## UAsTe (I4/mmm)
DFT-r2SCAN results
unit-cell volume (12 atoms): 307.8 Å³
volume per atom: 25.65 Å³